According to rVV10, ZrHfS3Te (P3m1) has a volume of the conventional unit cell of 149.2 Å³ and a number of formula units Z of 1. At the GGA-PBEsol level, Ni3CaSi2 (P6/mmm) shows a volume of the conventional unit cell of 81.95 Å³ and a number of formula units Z of 1. According to r2SCAN+rVV10, ZrS3 (P2_1/m) has a volume of the conventional unit cell (8 atoms) of 167.4 Å³. According to PET-MAD-S 1.6 (machine-learned potential), Ga2NP (R3m) has a volume of the conventional unit cell (hexagonal axes) of 187.3 Å³ and a number of formula units Z of 3. According to GGA-PBEsol, GaAl2P3 (Cmc2_1) has a volume of the conventional unit cell (Z = 4) of 493.4 Å³ and a volume per atom of 20.56 Å³. According to PET-OMat-S (machine-learned potential), ZrO2 (P42/nmc) has a volume of the conventional unit cell of 69.35 Å³ and a number of formula units Z of 2. At the GGA-PBE level, Al3GaZn6O12 (Cm) shows a volume of the conventional unit cell of 485.3 Å³ and a number of formula units Z of 2. According to r²SCAN, Pt3NiSi4 (P2_1/m) has a volume of the conventional unit cell of 229.1 Å³ and a number of formula units Z of 2.